Simulation summary

magnesium mercury zinc oxide (Mg₃Hg₃Zn₂O₈) (P4mm) was studied in DFT-PBEsol, where its cell volume V equals 186.8 Å³ and its number of formula units Z equals 1.
Within DFT-r2SCAN, the Zr-Pd-Au compound ZrPd₄Au₄ (I4/mmm) is found to have a cell volume of 298.6 Å³ and a number of atoms in the cell of 18.
Within r2SCAN+rVV10, TiSi₂S₄Cl₃ (Imma) is found to have a unit-cell volume of 1001 Å³ and a number of formula units Z of 4.
the Nb-Al-Mo compound NbAlMo₆ (P4/mmm) was studied in DFT-PBEsol, where its volume of the unit cell (Z = 1) equals 123.9 Å³ and its volume per atom equals 15.49 Å³.
Cu (Fm-3m) was studied in DFT-r2SCAN, where its volume of the conventional unit cell equals 45.79 Å³, its number of atoms in the cell equals 4 and its volume per atom equals 11.45 Å³.
Within PET-OMat-S (machine-learned potential), Si₃C₅ (P4̄3m) is found to have a unit cell volume (Z = 1) of 74.20 Å³.
Within DFT-r2SCAN, Al₂BP₃ (Imm2) is found to have a conventional cell volume of 207.4 Å³ and a number of atoms in the cell of 12.
Within DFT-HSE06, Sr₂Mg₂PdPtSi₄ (C222) is found to have a cell volume V (Z = 2) of 390.3 Å³ and a volume per atom of 19.52 Å³.
Within optB88-vdW, B1 zirconium mononitride is found to have a unit cell volume of 97.13 Å³ and a number of atoms in the cell of 8.
Within DFT-HSE06, lithium iridium sulfide (LiIrS₂) (R3̄m) is found to have a unit cell volume (hexagonal axes) of 192.0 Å³ and a number of atoms in the cell of 12.
Within HISS, KUF6 (R-3) is found to have a conventional cell volume (hexagonal axes, 24 atoms) of 418.8 Å³ and a volume per atom of 17.45 Å³.
TaSbS5 (Pm) was studied in DFT-PBE, where its cell volume V equals 255.4 Å³ and its number of formula units Z equals 1.